First-principles data

We ran r2SCAN+rVV10 on CdIn₆Br₈ (cadmium indium bromide) (R3̄) and found that its mn* parallel to the (001) plane is 0.49 mₑ and its me* along c is 0.51 mₑ.
When LiGeNbO5 (Pnma) is calculated with r2SCAN, the electron DOS effective mass is 6.9 mₑ, the effective density of states for electrons at T = 300 K is 4.6e+20 cm^-3, the splitting between the lowest and second-lowest conduction bands is 0.00 eV, the effective hole mass is 3.1 mₑ, the valence band DOS mass is 4.8 mₑ and the 300 K effective density of valence-band states NV is 2.6e+20 cm^-3.
When rock-salt RbBr (Fm-3m) is calculated with r2SCAN and r2SCAN+rVV10, the ion-clamped dielectric constant is 2.45, the ionic dielectric constant is 2.08, the RI is 1.56, the refractive index anisotropy (Δn) is 0.000, the reflectivity below the band gap is 0.048 and the αe is 6.23 Å³ per formula unit. When RbBr (Fm-3m) is measured, the electronic permittivity is 2.33 (NaCl structure, square of refractive index) and the refractive index is 1.525 (at 10000 nm).
We ran r2SCAN with spin–orbit coupling on Rh2IrPt9 (P4/mmm) and found that its orbital moment per Ir atom (M ∥ a) is 0.001 μ_B.